{"compound": "ordered Mg0.5Hg0.5O", "space_group": "R-3m", "system": "N_O center", "method": "r2SCAN with HSE06 band edges", "emission width at 300 K (hole capture at charge -1) [eV]": 0.44}
{"compound": "Mn2CoGe", "space_group": "Imm2", "system": "(112) surface", "method": "r²SCAN", "surface energy [J/m2]": 1.20}
{"compound": "LaAu4In3", "space_group": "R-3m", "method": "r²SCAN", "width of hyperbolic range [eV]": 0.00, "mean interband ε2 from 800 to 2500 nm": 46}
{"compound": "Li5CrF8", "space_group": "Cmmm", "method": "r2SCAN+U", "net moment [μB/atom]": 0.21}
{"compound": "CoNiCu2", "space_group": "P3m1", "method": "TASK", "density of states within about 0.4 eV of the Fermi level [states/eV per atom]": 0.644, "spin polarisation near the Fermi level [%]": -55.18, "largest spin moment on one atom [μB]": 1.885}
{"compound": "Sr2YCu2CoO7", "space_group": "Fmmm", "method": "r2SCAN+U", "energy above hull [meV/atom]": 13, "density [g/cm³]": 5.57}
{"compound": "β-iron tetraphosphide", "space_group": "C2/c", "method": "r²SCAN", "mean Bader basin volume (Fe) [Å³]": 10.1, "mean Bader basin volume (P) [Å³]": 15.6}
{"compound": "HfNiCuAl", "space_group": "P63mc", "method": "r²SCAN", "mean Bader charge (Hf) [e]": 1.63, "mean Bader charge (Ni) [e]": -1.86, "mean Bader charge (Cu) [e]": -1.29, "mean Bader charge (Al) [e]": 1.52}
{"compound": "MgNiO3 (001)", "space_group": "Pnma", "system": "9.7 Å thick layer", "method": "vdW-DF3-opt1", "surface electron affinity [eV]": 6.17}
{"compound": "scheelite-type yttrium orthoarsenate", "method": "HSE", "energy of formation [eV/atom]": -2.53}
{"compound": "AgZn3GaS5", "space_group": "P1", "system": "V_Ga center, Wyckoff position 1a at (0.01, 0.19, 0.6), chemical potentials most favourable to the defect", "method": "r2SCAN with HSE06 band edges", "remark": "further charges may be stable", "formation energy with Fermi level in mid gap [eV]": 1.94}
{"compound": "SrLaMgTaO6", "space_group": "Pc", "system": "Zr_La center, in the growth limit that most favours this defect", "method": "r2SCAN with HSE06 band edges", "formation energy with Fermi level in mid gap [eV]": 0.42}
{"compound": "wurtzite zinc(II) oxide", "system": "V_Zn-F_O associate", "method": "HSE", "net spin moment (charge +1) [μB]": 2, "net spin moment (charge 0) [μB]": 1, "net spin moment (charge -1) [μB]": 0}
{"compound": "LaMgAu2Ga2", "space_group": "P-3m1", "method": "r²SCAN", "interband ε2 (0.5 eV)": 38, "interband ε2 (0.75 eV)": 30, "interband ε2 (1 eV)": 33, "interband ε2 (1.25 eV)": 22, "interband ε2 (1.5 eV)": 21, "interband ε2 (2 eV)": 13}
{"compound": "MgVO3", "space_group": "P-1", "method": "r2SCAN+U", "remark": "the crystal is unstable", "energy given off in reacting with ice [eV per molecule]": 0.72}
{"compound": "GeS2 (germanium(IV) sulfide)", "space_group": "Pna21", "method": "DSH", "computed band gap [eV]": 4.11, "experimental value": "GeS2 (phase not stated): band gap = 3.4 eV"}